Hf6ON in R-3 was studied in r2SCAN meta-GGA (remark: metallic, and in good metals electrons carry most of the heat), where its bulk-to-shear modulus ratio equals 1.79, its vl equals 4.58 km s⁻¹, its transverse speed of sound equals 2.59 km s⁻¹, its mean acoustic wave velocity equals 2.88 km s⁻¹, its ΘD equals 332 K and its κ_min equals 0.81 W/m-K.
Within r²SCAN+rVV10, orthorhombic BaCuO₃Sr in Pmmn (SL with (m, n) = (2, 2)) (remark: doubtful) is found to have a largest local spin magnetic moment μ_spin of 0.154 μB.
orthorhombic PRuSc₂ in Amm2 was studied in r2SCAN meta-GGA, where its partial DOS of Sc 3d states at EF per eV and Sc atom equals 0.51, its partial DOS of Ru 4d states at EF per eV and Ru atom equals 0.61 and its partial DOS of P 3p states at EF per eV and P atom equals 0.22.
orthorhombic Co₅Hf in Cmmm was studied in SevenNet-0 (machine-learned potential), where its volume per atom equals 12.1 Å3/atom.
Within r2SCAN meta-GGA, cubic BaMg₃Rh in Pm3̄m is found to have a formation energy from the elements of -0.28 eV atom⁻¹.
Within HSE12s, monoclinic AgCu₃Ir in Cm (under biaxial strain of +3.6% in the (001) plane) is found to have a computed band gap of 0.00 eV.
Within HSE06 hybrid DFT, holes trapped by the film itself in glassy ZnSnO (atomic ratio Zn:Sn:O = 20:20:60) (remark: this method failed its lab check; a learned potential made the glass) is found to have a standard deviation of the (+2/+1) charge transition level above the VBM across sites of 0.49 eV, a standard deviation of the (+1/0) charge transition level above the VBM across sites of 0.16 eV and a standard deviation of the (+2/0) charge transition level above the VBM across sites of 0.30 eV.
monoclinic AuBaPtSb₂ in P2₁/m was studied in r²SCAN+rVV10, where its barium 5p occupation number per atom equals 6.0, its occupied Ba 5p band center relative to the Fermi level equals -13.58 eV, its platinum 5d occupation number per atom equals 9.1, its occupied Pt 5d band center relative to the Fermi level equals -3.67 eV, its gold 5d occupation number per atom equals 9.7 and its occupied Au 5d band center relative to the Fermi level equals -4.62 eV.
trigonal Cl₆CsKPa in P3̄1c was studied in r²SCAN+rVV10 shifted to the HSE06 gap, where its n(0) equals 1.61, its electronic contribution to the dielectric constant equals 2.60, its 589 nm refractive index equals 1.63, its optical birefringence (λ → ∞) equals 0.016, its birefringence Δn at 589 nm equals 0.016 and its Vd equals 48.
Electrons in Mg2ZnMoO6 in R3 was studied in HSE06 + SOC, where its Seebeck coefficient S at T = 900 K and doping concentration 1e+18 cm⁻³ equals -837 μV/K, its Seebeck coefficient S at T = 900 K and doping concentration 1e+19 cm⁻³ equals -639 μV/K, its Seebeck coefficient S at T = 900 K and doping concentration 1e+20 cm⁻³ equals -440 μV/K and its Seebeck coefficient S at T = 900 K and doping concentration 1e+21 cm⁻³ equals -240 μV/K.
Sn vacancy in TiSnO4 in Cm (site 2a at 0.68 0 0.65) was studied in r²SCAN with HSE06 band edges, where its number of unpaired spins in charge state +1 equals 1, its number of unpaired spins in charge state 0 equals 2, its number of unpaired spins in charge state -1 equals 1, its number of unpaired spins in charge state -2 equals 0.00 and its number of unpaired spins in charge state -4 equals 0.00.
glassy SnInAlOx (Sn:In:Al = 69:24:7) was studied in r²SCAN+rVV10 (remark: a learned potential made the glass), where its mass density (ρ) equals 6.43 g/cm³.
monoclinic Cs₂H₃O₈PSe in P2₁/c was studied in r2SCAN meta-GGA, where its E_hull equals 0.0 meV/atom, its cohesive energy per atom equals 4.08 eV atom⁻¹ and its calculated density equals 3.42 g/cm³.
Ge3As4 in I-43d (on the lattice of Zr3As4) was studied in r2SCAN meta-GGA, where its lowest q = 0 optical phonon frequency ν_opt (minus sign if imaginary) equals 37.48 1/cm.
Within HSE06 hybrid DFT, trigonal O₉Ra₃Ta₂V in P3̄m1 is found to have a computed direct band gap of 2.52 eV and a computed electronic band gap Eg with SOC included of 2.27 eV.
A bismuth substitutional on germanium (BiGe) in cubic Fe₁₃Ge₃ in Pm3̄m (substitution level 1/6) was studied in r2SCAN meta-GGA (remark: doubtful), where its total magnetization of the cell equals 67.01 μB.
Within r²SCAN+rVV10, tetragonal H₁₂LiNa₃Pd₂ in P4̄m2 is found to have a computed band gap of 2.96 eV.
A (510)-oriented surface of monoclinic iridium pentafluoride in C2/c (F termination above half a plane of F, half a plane of F, F, 2 Ir and 4 F) was studied in r²SCAN+rVV10, where its surface energy σ equals 0.18 J m-2.
The fluorine interstitial (Fᵢ) in glassy ZrAlO (atomic ratio Zr:Al:O = 18.2:18.2:63.6) (avg. over sites) was studied in HSE06 hybrid DFT (remark: this method failed its lab check; a learned potential made the glass), where its ε(0/-) − Ev equals 1.01 eV and its Ec − ε(0/-) equals 4.26 eV.
RbNa5As2 in Immm (+0.5% biaxial strain in the (010) plane) was studied in HSE06 hybrid DFT, where its unit-cell parameter a equals 5.014 Å, its b-axis length equals 8.931 Å, its c-axis length equals 11.54 Å, its calculated density equals 2.251 g/cm³, its mean nearest-neighbour distance equals 3.022 Å and its min. Rb–1NN distance equals 3.818 Å.
Within r2SCAN meta-GGA, Dy2O2Te in I4/mmm is found to have an effective mass of conduction electrons within the a–b plane of 1.2 m0.
Sb vacancy in marcasite-type RuSb2 in Pnnm (in the growth that favours it most) was studied in r²SCAN with HSE06 band edges (remark: further charges may be stable), where its formation energy with the Fermi level at midgap equals 3.11 eV.
Within r2SCAN meta-GGA, cubic yttrium zirconate in Fd3̄m is found to have a wavenumber of the most intense Raman band of 302 1/cm, a Raman peak area percent (strongest line) of 55, an absolute Raman scattering efficiency of the strongest line of 250 ×10⁻⁹ per cm per sr, a total Raman scattering efficiency of 450 ×10⁻⁹ per cm per sr and a mean ε∞ of 4.37.
Mg on Sc's site in La2ScAlO6 in P21/c was studied in r²SCAN with HSE06 band edges, where its ε(0/-) − Ev equals 0.72 eV and its Ec − ε(0/-) equals 5.19 eV.